{"formula": "Cr3Ge", "sg": "Fm-3m, no. 225", "case": "-0.5% equibiaxial strain in (111)", "xc": "hybrid DFT (HSE06)", "magnetic moment [μB per atom]": 0.50}
{"formula": "B3 MgTe", "case": "Mg-site Pr, in the growth limit that most favours this defect", "xc": "r2SCAN+rVV10 with HSE06 band edges", "remark": "further charges may be stable", "formation energy with Fermi level in mid gap [eV]": 1.02}
{"formula": "β-OsP4", "sg": "P-1, no. 2", "case": "Mössbauer hyperfine parameters of 189Os", "xc": "DFT (r2SCAN)", "mean isomer shift against a source of ¹⁸⁹Ir [mm/s]": 0.28}
{"formula": "elpasolite Rb2NaAlF6", "sg": "Fm-3m", "xc": "DFT (r2SCAN)", "theoretical least direct gap [eV]": 8.15}
{"formula": "herzenbergite (SSn)", "case": "S-site Ge, sublattice concentration 1/16", "xc": "DFT (r2SCAN)", "lattice constant a [Å]": 11.20, "lattice constant b [Å]": 3.950, "lattice constant c [Å]": 4.594, "mean distance from the doped site to its 3 nearest neighbours [Å]": 2.764, "change in volume per atom [%]": -1.055}
{"formula": "C10H22Cl2CuN2O8S2", "sg": "P-1, no. 2", "xc": "r2SCAN+rVV10 shifted to the HSE06 gap", "onset of direct absorption at 1 per μm [eV]": 3.81, "theoretical onset above band gap [eV]": 1.16, "onset of direct absorption at 10 per μm [eV]": 3.92, "direct absorption at 589 nm [per μm]": 0.00, "efficiency of an ideal solar cell 0.5 μm thick by direct absorption [%]": 0.1}
{"formula": "Co2Ni5Cu", "sg": "Immm", "xc": "r2SCAN+SOC", "magnetic hardness parameter": 0.74, "bound on the energy product [kJ/m³]": 182, "spin magnetisation [T]": 0.96}
{"formula": "CuGdO2", "sg": "P6_3/mmc, no. 194", "xc": "DFT (PBEsol)", "electronic permittivity": 5.38, "ionic permittivity": 6.97, "refractive index": 2.32, "birefringence": 0.114, "reflectance below the gap": 0.158, "electronic polarisability [Å³ per formula unit]": 8.89}
{"formula": "AgAl4RhY2", "sg": "Amm2, no. 38", "xc": "DFT (r2SCAN)", "formation energy [eV per atom]": -0.66}
{"formula": "Ge2Sr2Zn", "sg": "C2/m, no. 12", "xc": "DFT (r2SCAN)", "mean Bader charge (Sr) [e]": 1.32, "mean Bader charge (Zn) [e]": -0.14, "mean Bader charge (Ge) [e]": -1.25}
{"formula": "Ag3PS3", "sg": "C2/c, no. 15", "xc": "DFT (r2SCAN)", "field gradient Vzz (P) [×10²¹ V/m²]": -9.17, "field gradient's asymmetry (P)": 0.07}
{"formula": "Fr2ReI6", "sg": "Fm-3m", "xc": "r2SCAN+rVV10", "nearest neighbours (Re–I) [Å]": 2.74, "nearest neighbours (Fr–I) [Å]": 4.06}
{"formula": "Ni2Se4V", "sg": "P-42m, no. 111", "xc": "DFT (r2SCAN)", "mean field temperature [K]": 434, "Curie Weiss temperature [K]": 316, "magnon bandwidth [meV]": 370}
{"formula": "Cs2NbRbTe4", "sg": "I-42m, no. 121", "xc": "r2SCAN+rVV10", "energy above hull [meV/atom]": 55, "cohesive energy [eV/atom]": 3.38, "density [g/cm³]": 4.40, "formation energy with spin-orbit coupling [eV/atom]": -0.976}
{"formula": "LaAlO3 glass", "case": "O-site P, averaged across sites, EF - E_VBM = 0 eV, reservoirs: black phosphorus and O2 molecules", "xc": "DFT (r2SCAN)", "remark": "the same calculation in HSE06 failed its lab check; a learned potential made the glass", "formation energy (charge +1) [eV]": 3.64, "formation energy (charge 0) [eV]": 6.27, "formation energy (charge -1) [eV]": 8.10}
{"formula": "CsRh5S8", "sg": "C2/m, no. 12", "xc": "DFT (r2SCAN)", "nearest neighbours (Rh–S) [Å]": 2.31, "nearest neighbours (Cs–S) [Å]": 3.42}